DFT results

Q: What does r²SCAN give for cubic CuSn₄S₈ in F-43m?
A: The plasma energy is 2.63 eV, the Fermi velocity vF (rms) is 5.13 ×10⁵ m/s and the ρλ is 36.5 ×10⁻¹⁶ Ω m².

Q: What does r²SCAN give for CaTa4N6 in Cmcm?
A: The plasma energy is 2.83 eV, the Fermi velocity vF (rms) is 4.79 ×10⁵ m/s, the ρλ is 31.2 ×10⁻¹⁶ Ω m², the min. plasma freq. is 0.92 eV, the maximum plasma frequency is 4.15 eV and the ρλ along the most favorable axis is 15.9 ×10⁻¹⁶ Ω m².